Q: What does r2SCAN+rVV10 give for Rb₂PaBr₄Cl₂ (space group C2/m)?
A: The electron DOS effective mass is 10 mₑ, the effective conduction band density of states (300 K) is 8.1e+20 per cm³, the separation between the lowest conduction band and the next one of the same spin is 0.00 eV, the energy separation to the opposite-spin conduction band minimum is 0.45 eV, the valence-band density-of-states effective mass is 20 mₑ and the valence-band effective DOS at 300 K is 2.3e+21 per cm³.

Task: estimate the r²SCAN result for Mg₈SnBi₂ intermetallic (space group C2/m).
Answer: Sn 5s PDOS at E_F (states/eV/Sn atom) 0.053, Sn 5p PDOS at E_F (states/eV/Sn atom) 0.43, Bi 6s PDOS at E_F (states/eV/Bi atom) 0.017 and Bi 6p PDOS at E_F (states/eV/Bi atom) 0.28

Q: What does r²SCAN give for PbIn₃O₆ (lead indium oxide) (space group R-3)?
A: The calculated band gap is 1.18 eV.

Task: estimate the revTPSS result for a sheet of BSe (space group Fmm2) (1 layer).
Answer: orientationally averaged effective hole mass (harmonic average) 0.216 mₑ